{"compound": "Co5Zn3", "space_group": "Cmmm", "method": "DFT (PBEsol)", "electronic DOS in a window of about ±0.2 eV centered on the Fermi energy [states/eV per atom]": 1.357, "spin polarization ratio near the Fermi energy [%]": -80.90, "maximum local spin moment [μB]": 1.587}
{"compound": "InPd2Au2", "space_group": "C2/m", "method": "r²SCAN+SOC", "electronic DOS in a window of about ±0.2 eV centered on the Fermi energy [states/eV per atom]": 0.352}
{"compound": "Y2SiS", "space_group": "I41/amd", "method": "DFT (PBEsol)", "electronic DOS in a window of about ±0.2 eV centered on the Fermi energy [states/eV per atom]": 0.247}
{"compound": "RhPd3", "space_group": "Pm-3m", "method": "rev-vdW-DF2", "electronic DOS in a window of about ±0.2 eV centered on the Fermi energy [states/eV per atom]": 1.877}
{"compound": "CaCu2Sn2", "space_group": "I4/mmm", "method": "r2SCAN meta-GGA", "electronic DOS in a window of about ±0.2 eV centered on the Fermi energy [states/eV per atom]": 0.310}
{"compound": "RuMnBr6", "space_group": "C2/m", "system": "-0.8% isotropic strain within the (010) plane", "method": "DFT-LDA", "electronic DOS in a window of about ±0.2 eV centered on the Fermi energy [states/eV per atom]": 0.838, "spin polarization ratio near the Fermi energy [%]": -10.84, "maximum local spin moment [μB]": 4.100}
{"compound": "In", "space_group": "Pm-3n", "method": "rMS-RPBEl", "electronic DOS in a window of about ±0.2 eV centered on the Fermi energy [states/eV per atom]": 0.512}
{"compound": "Au3Pt4Cr", "space_group": "I4/mmm", "method": "r2SCAN meta-GGA", "electronic DOS in a window of about ±0.2 eV centered on the Fermi energy [states/eV per atom]": 0.581, "spin polarization ratio near the Fermi energy [%]": 26.04, "maximum local spin moment [μB]": 3.271}
{"compound": "double perovskite WCuSr2O6", "method": "TPSS", "electronic DOS in a window of about ±0.2 eV centered on the Fermi energy [states/eV per atom]": 0.300}
{"compound": "OsCdF6", "space_group": "R-3", "method": "r2SCAN meta-GGA", "remark": "doubtful: the average over energy may be far from the value at the Fermi level itself, and can even change the other way", "electronic DOS in a window of about ±0.2 eV centered on the Fermi energy [states/eV per atom]": 0.613}
{"compound": "Cu2ZnMg2O5", "space_group": "Imm2", "system": "lattice parameters set to Mg2ZnCd2O5 values", "method": "r²SCAN+rVV10", "electronic DOS in a window of about ±0.2 eV centered on the Fermi energy [states/eV per atom]": 0.368, "spin polarization ratio near the Fermi energy [%]": -99.83, "maximum local spin moment [μB]": 0.633}
{"compound": "NiPt2YB", "space_group": "P4/mmm", "method": "optB88-vdW", "electronic DOS in a window of about ±0.2 eV centered on the Fermi energy [states/eV per atom]": 0.638}
{"compound": "TiRuAl2", "space_group": "Fm-3m", "system": "on the lattice of TiAgAl2", "method": "DFT-LDA", "electronic DOS in a window of about ±0.2 eV centered on the Fermi energy [states/eV per atom]": 1.389, "average v_F [10⁵ m/s]": 2.066, "maximum local spin moment [μB]": 0.002}
{"compound": "Y2TiCu6", "space_group": "P6/mmm", "method": "AM05", "remark": "doubtful", "electronic DOS in a window of about ±0.2 eV centered on the Fermi energy [states/eV per atom]": 0.907}
{"compound": "NbTaV", "space_group": "P3m1", "method": "HSE06 hybrid DFT", "electronic DOS in a window of about ±0.2 eV centered on the Fermi energy [states/eV per atom]": 1.153, "average v_F [10⁵ m/s]": 3.340}
{"compound": "SrGaN", "space_group": "P4/nmm", "system": "-1% uniaxial strain along [100]", "method": "optB88-vdW", "electronic DOS in a window of about ±0.2 eV centered on the Fermi energy [states/eV per atom]": 0.166, "strain energy per atom [meV per atom]": 0.423, "uniaxial normal stress (compression negative) [GPa]": -0.949}